| formula | space group | theory | result |
|---|---|---|---|
| monoclinic Cs2Cr2HCl5 | Cc, #9 | r2SCAN+U+rVV10 | conventional cell volume 1040 Å³; number of formula units Z 4; volume per atom 25.99 Å³ |
| monoclinic HfW5N6 | C2/m, #12 | PET-OMat-S (machine-learned potential) | conventional cell volume (24 atoms) 266.6 Å³ |
| NiPtBi2 | P-3m1 | r2SCAN+rVV10 | conventional cell volume (Z = 1) 83.39 Å³; volume per atom 20.85 Å³ |
| Cr2IrRh | P4/mmm | LDA | conventional cell volume 49.35 Å³; number of formula units Z 1 |
| tetragonal FeMn2CSn | P4/mmm, #123 | CHGNet 0.3.0 (machine-learned potential) | conventional cell volume 59.29 Å³; number of atoms in the cell 5 |
| tetragonal ThOTe (thorium oxytelluride) | P4/nmm, #129 | r2SCAN+rVV10 | conventional cell volume 130.3 Å³; number of formula units Z 2 |
| η2-AlCu | C2/m | GGA-PBEsol | conventional cell volume 271.1 Å³; number of formula units Z 10 |
| orthorhombic Sn11VO24 | Pmm2, #25 | GGA-PBE | conventional cell volume (36 atoms) 439.7 Å³; volume per atom 12.21 Å³ |
| orthorhombic PtRh2Ga | Cmmm, #65 | HSE03 | conventional cell volume (Z = 2) 112.4 Å³ |
| Mg2In2Se5 | C2 | r2SCAN+rVV10 | conventional cell volume 501.3 Å³; number of formula units Z 2 |
| orthorhombic Ag3Cu3Al2 | Pmm2, #25 | LDA | conventional cell volume (8 atoms) 110.1 Å³ |
| tetragonal ZrBi | P4/nmm, #129 | GGA-PBEsol | conventional cell volume 98.04 Å³; number of atoms in the cell 4 |
| Ti2CGe MAX phase | P63/mmc | r²SCAN | conventional cell volume (8 atoms) 106.6 Å³ |
| tetragonal TiMoZn4 | P4/mmm, #123 | r2SCAN+SOC | conventional cell volume 86.59 Å³; number of atoms in the cell 6 |
| cubic Mg4Se3O | Pm-3m, #221 | r²SCAN | conventional cell volume (8 atoms) 144.3 Å³ |
| KNaMg2As2 | P4mm | optB88-vdW | conventional cell volume (6 atoms) 151.1 Å³ |
| tetragonal Mg3Ti4Al | P4/mmm, #123 | optB86b-vdW | conventional cell volume (Z = 1) 142.7 Å³ |
| rhombohedral Ba3Al4O9 | R-3m, #166 | MACE-MPA-0+D3(BJ) (machine-learned potential) | conventional cell volume (hexagonal axes) 571.9 Å³; number of atoms in the cell 48 |
| rhombohedral Nd4Ti3O12 | R-3, #148 | r²SCAN | conventional cell volume (hexagonal axes, 57 atoms) 679.4 Å³; volume per atom 11.92 Å³ |
| tetragonal Ca2Au2SeTeF2 | P4mm, #99 | HSE | conventional cell volume (Z = 1) 156.5 Å³ |
| orthorhombic Al2B2N3P | Amm2, #38 | GGA-PBE | conventional cell volume 161.2 Å³; number of atoms in the cell 16 |
| Sc2Si3 | Imm2 | optB88-vdW | conventional cell volume 182.5 Å³; number of formula units Z 2 |
| TaNb2W2Mo | Cmmm | r²SCAN | conventional cell volume 200.8 Å³; number of formula units Z 2 |
| CsKNa2Te2 | P-3m1 | vdW-DF | conventional cell volume 235.2 Å³; number of atoms in the cell 6 |